Calculated properties

With DFT-r2SCAN, we obtain for Cu5 Ni1 Zn1 (Cm) an ω_p of 7.22 eV, a root-mean-square Fermi velocity of 7.91 ×10⁵ m/s, a product of resistivity and mean free path of 7.62 ×10⁻¹⁶ Ω m², a smallest principal plasma frequency of 7.15 eV, a highest plasma frequency ω_p in any direction of 7.32 eV and a ρ × λ (best axis) of 7.28 ×10⁻¹⁶ Ω m². With DFT-r2SCAN, we obtain for Mn2 Ta1 V1 (Pmma) an ω_p of 4.29 eV, a root-mean-square Fermi velocity of 4.32 ×10⁵ m/s, a product of resistivity and mean free path of 12.8 ×10⁻¹⁶ Ω m², a smallest principal plasma frequency of 3.71 eV, a highest plasma frequency ω_p in any direction of 4.68 eV and a ρ × λ (best axis) of 10.2 ×10⁻¹⁶ Ω m². Calculations on Cu1 Si2 Y3 (Pnma) with DFT-r2SCAN yield an ω_p of 1.37 eV, a root-mean-square Fermi velocity of 1.66 ×10⁵ m/s, a product of resistivity and mean free path of 46.9 ×10⁻¹⁶ Ω m², a smallest principal plasma frequency of 1.16 eV, a highest plasma frequency ω_p in any direction of 1.52 eV and a ρ × λ (best axis) of 36.4 ×10⁻¹⁶ Ω m². With DFT-r2SCAN, we obtain for ScFe2NiC (P4/mmm) an ω_p of 2.71 eV, a root-mean-square Fermi velocity of 2.48 ×10⁵ m/s, a product of resistivity and mean free path of 19.2 ×10⁻¹⁶ Ω m², a smallest principal plasma frequency of 1.83 eV, a highest plasma frequency ω_p in any direction of 3.91 eV and a ρ × λ (best axis) of 9.90 ×10⁻¹⁶ Ω m². With r²SCAN+rVV10, we obtain for CuPtTe4 (P2/m) an ω_p of 3.84 eV, a root-mean-square Fermi velocity of 5.30 ×10⁵ m/s, a product of resistivity and mean free path of 19.2 ×10⁻¹⁶ Ω m², a smallest principal plasma frequency of 2.68 eV, a highest plasma frequency ω_p in any direction of 4.82 eV and a ρ × λ (best axis) of 14.1 ×10⁻¹⁶ Ω m². With DFT-r2SCAN, we obtain for LaNi3ZnAl (P2/m) an ω_p of 4.30 eV, a root-mean-square Fermi velocity of 4.16 ×10⁵ m/s, a product of resistivity and mean free path of 11.8 ×10⁻¹⁶ Ω m², a smallest principal plasma frequency of 4.11 eV, a highest plasma frequency ω_p in any direction of 4.41 eV and a ρ × λ (best axis) of 11.1 ×10⁻¹⁶ Ω m². With DFT-r2SCAN, we obtain for Mo3 Sb2 Ti3 (R32) an ω_p of 1.39 eV, a root-mean-square Fermi velocity of 1.58 ×10⁵ m/s, a product of resistivity and mean free path of 43.3 ×10⁻¹⁶ Ω m², a smallest principal plasma frequency of 1.35 eV, a highest plasma frequency ω_p in any direction of 1.49 eV and a ρ × λ (best axis) of 39.0 ×10⁻¹⁶ Ω m². With DFT-r2SCAN, we obtain for B2 Ru1 Y1 (Pnma) an ω_p of 2.07 eV, a root-mean-square Fermi velocity of 1.77 ×10⁵ m/s, a product of resistivity and mean free path of 22.4 ×10⁻¹⁶ Ω m², a smallest principal plasma frequency of 2.02 eV, a highest plasma frequency ω_p in any direction of 2.18 eV and a ρ × λ (best axis) of 20.2 ×10⁻¹⁶ Ω m². Calculations on Ag3 Mg2 (C2/m) with DFT-r2SCAN yield an ω_p of 7.79 eV, a root-mean-square Fermi velocity of 12.5 ×10⁵ m/s, a product of resistivity and mean free path of 10.5 ×10⁻¹⁶ Ω m², a smallest principal plasma frequency of 7.54 eV, a highest plasma frequency ω_p in any direction of 8.23 eV and a ρ × λ (best axis) of 9.73 ×10⁻¹⁶ Ω m². With DFT-r2SCAN, we obtain for VRh2Zn (Fm-3m) an ω_p of 2.58 eV, a root-mean-square Fermi velocity of 2.42 ×10⁵ m/s, a product of resistivity and mean free path of 20.4 ×10⁻¹⁶ Ω m² and a spin polarization of the current of 38 %. With DFT-r2SCAN, we obtain for ErCoSi2 (Cmcm) an ω_p of 4.78 eV, a root-mean-square Fermi velocity of 5.68 ×10⁵ m/s, a product of resistivity and mean free path of 12.6 ×10⁻¹⁶ Ω m², a smallest principal plasma frequency of 2.76 eV, a highest plasma frequency ω_p in any direction of 5.91 eV and a ρ × λ (best axis) of 8.43 ×10⁻¹⁶ Ω m². Calculations on Bi1 Se2 V1 (C2) with DFT-r2SCAN yield an ω_p of 3.79 eV, a root-mean-square Fermi velocity of 9.70 ×10⁵ m/s, a product of resistivity and mean free path of 34.1 ×10⁻¹⁶ Ω m², a smallest principal plasma frequency of 0.57 eV, a highest plasma frequency ω_p in any direction of 4.83 eV and a ρ × λ (best axis) of 22.2 ×10⁻¹⁶ Ω m².